At the r2SCAN meta-GGA level, Mg2Ni3Si2 [Pmma] shows a unscreened plasma energy of free electrons of 3.52 eV, a least unscreened plasma energy over polarisations of 2.62 eV, a lowest plasmon of 17.48 eV, a plasmonic quality −ε1/ε2 at 633 nm of 0.38, a sunlight absorbed by an opaque piece of 41 % and a daylight through a 10 nm film of 29 %.

At the r2SCAN+U+rVV10 level, monoclinic Al2 Br8 Fe1 [No. 12] shows a distance to the next valence band of its spin of 0.01 eV.

At the r2SCAN meta-GGA level, rhombohedral Ba2 S1 Te1 [No. 160] shows an energy relative to the R-3m structure of 60.90 meV/atom.

According to r2SCAN meta-GGA, Pt2Ga5 [C2/c] has a states at Fermi level with spin-orbit coupling of 0.18 per eV per atom.

At the rev-vdW-DF2 level, monoclinic Fe1 P1 Se4 [No. 12] shows an energy of formation of -0.2 eV/atom.

According to r2SCAN meta-GGA, tenorite (copper monoxide) has a mean distance from the Cu site to its first shell of neighbours of 1.936 Å.

At the r2SCAN+SOC level, p-type transport in tetragonal neodymium orthovanadate shows a Seebeck coefficient at 600 K (doping 1e+18 per cm³) of 856 μV/K, a Seebeck coefficient at 600 K (doping 1e+19 per cm³) of 658 μV/K, a Seebeck coefficient at 600 K (doping 1e+20 per cm³) of 459 μV/K and a Seebeck coefficient at 600 K (doping 1e+21 per cm³) of 262 μV/K.

According to r2SCAN meta-GGA, tetragonal Cu1 Ga1 Mg2 Se4 [No. 121] (temperature: 300 K) has a frequency below which heat is carried in 100 nm grains (50%) of 47 cm-1 and a frequency below which heat is carried in 100 nm grains (90%) of 112 cm-1.

At the r2SCAN meta-GGA level, HfRuSb [F-43m] shows an electron phonon coupling lambda of 0.71, a three lowest branches share of lambda of 45 %, a superconducting temperature of 4.0 K, a superconducting temperature anisotropic of 4.0 K, a superconducting temperature by McMillan's formula of 4.3 K and a superconducting temperature by Allen and Dynes formula of 4.5 K.

According to r2SCAN with HSE06's shift, amorphous Si94Sr6 oxynitride with 39% N (remark: a learned potential made the glass) has a computed Tauc gap of 5.090 eV and a refractive index at 633 nm of 1.702.

According to r2SCAN meta-GGA, high-temperature hexagonal barium aluminum oxide has a mean Bader charge (Ba) of 1.64 e, a mean Bader charge (Al) of 2.56 e and a mean Bader charge (O) of -1.69 e.

According to optB88-vdW, cubic C1 Hf3 Sn1 [No. 221] has a Poisson's ratio (Hill average) of 0.452, a longitudinal speed of sound in a polycrystal of 3.702 km/s, a transverse speed of sound in a polycrystal of 1.096 km/s and an elastic Debye temperature of 140.9 K.

At the HSE06+SOC level, holes in CaTi2O5 [Pmmn] shows a Seebeck coefficient at 300 K (doping 1e+18 per cm³) of 706 μV/K, a Seebeck coefficient at 300 K (doping 1e+19 per cm³) of 508 μV/K, a Seebeck coefficient at 300 K (doping 1e+20 per cm³) of 315 μV/K and a Seebeck coefficient at 300 K (doping 1e+21 per cm³) of 151 μV/K.

At the r2SCAN meta-GGA level, monoclinic Bi3 In5 S12 [No. 12] shows an energy of formation of -0.6 eV/atom.

According to r2SCAN meta-GGA, orthorhombic Al5 Ir3 La2 [No. 72] has a mean Bader charge (La) of 1.49 e, a mean Bader charge (Ir) of -3.41 e and a mean Bader charge (Al) of 1.45 e.

According to r2SCAN meta-GGA, hexagonal Al1 Co3 Hf2 [No. 194] has a states at the Fermi level of 0.83 per eV per atom.

At the r2SCAN meta-GGA level, tetragonal As2 Cu1 Tb1 [No. 129] shows a states at the Fermi level per eV per atom of its element (Tb 5d) of 0.15, a states at the Fermi level per eV per atom of its element (Cu 3d) of 0.10, a states at the Fermi level per eV per atom of its element (As 4s) of 0.024 and a states at the Fermi level per eV per atom of its element (As 4p) of 0.25.

According to r2SCAN meta-GGA, hexagonal Cu1 Se7 Sn1 Y3 [No. 173] has an electron mass (in the ab plane) of 0.96 m_e and an electron mass (along c) of 0.29 m_e.

According to HSEsol, cubic Er1 Pd1 Sb1 [No. 216] has an isotropic shear modulus of 54.8 GPa, an isotropic Young's modulus of 140 GPa, an isotropic Poisson's ratio of 0.282, an elastic constant C11 of 172 GPa, an elastic constant C12 of 75.3 GPa and an elastic constant C13 of 75.3 GPa. Experiment gives it a Young's modulus of 123 GPa (half-Heusler, polycrystal, spark plasma sintered, PEM).

According to r2SCAN with the gap of HSE06, with independent particles, tetragonal In1 Rb1 Te2 [No. 140] (gap: HSE06, wavelength: 248, period: 100, width: 30, height: 150) has a film's refractive index n at 248 nm of 2.82 and a film's extinction coefficient k at 248 nm of 1.29.

At the HSE06 hybrid DFT level, Co substituting for Zn in Cu2ZnGeTe4 [I-4] (1 in 4) (remark: doubtful: it includes the strain energy of another functional's geometry) shows a substitution energy of 0.2 eV.

At the r2SCAN meta-GGA level, orthorhombic S4 Tm2 Zn1 [No. 62] shows a rms displacement along one axis at 298 K (Tm) of 0.092 Å, a rms displacement along one axis at 298 K (Zn) of 0.109 Å and a rms displacement along one axis at 298 K (S) of 0.094 Å.

According to r2SCAN+rVV10, monoclinic Sb1 Se4 Tl5 [No. 12] has a hole mass (along c) of 0.13 m_e, a hole mass (along b) of 0.38 m_e and a hole mass (normal to the bc plane) of 2.5 m_e.

According to SevenNet-l3i5 (machine-learned potential), hexagonal Bi2 Co1 Hf3 Zr3 [No. 189] has an energy of formation of -0.4 eV/atom.

At the r2SCAN meta-GGA level, orthorhombic Al1 Cd2 Na1 O4 [No. 31] shows a volume of 14 Å³/atom.

According to r2SCAN meta-GGA, trigonal Ge1 O6 S1 Sr1 [No. 149] has a volume of 12 Å³/atom.

According to r2SCAN meta-GGA, monoclinic Sb5 Sc6 Se1 [No. 12] has a field gradient Vzz (Se) of 0.35 ×10²¹ V/m² and a field gradient's asymmetry (Se) of 0.26.

At the PET-OMat-S+D3(BJ) (machine-learned potential) level, orthorhombic I5 Li1 Rb4 [No. 71] shows an energy of formation of -1.6 eV/atom.

At the HISS+SOC level, tetragonal K2 Sn1 Sr1 Te4 [No. 121] (ε_[100] = +0.75%, uniaxial) shows a computed smallest direct gap of 1.908 eV.

At the r2SCAN+rVV10 level, monoclinic phosphorus(III) oxide [No. 11] shows a mean electron mass of 2.00 m_e.

According to r2SCAN meta-GGA, open-framework elemental silicon (Si24) [No. 63] (temperature: 600 K) has a median free path (heat carriers) of 180 nm, a median speed (heat carriers) of 4.4 km/s and a median lifetime (heat carriers) of 35 ps.

At the r2SCAN meta-GGA level, tetragonal Be1 Se4 Zn3 [No. 121] (temperature: 300 K) shows a lattice thermal conductivity (a) of 16 W/(m K), a lattice thermal conductivity (b) of 16 W/(m K) and a lattice thermal conductivity (c) of 15 W/(m K).